{"formula": "Be3AlN3", "sg": "P63/mmc", "xc": "r²SCAN", "conventional cell volume (Z = 2) [Å³]": 100.8}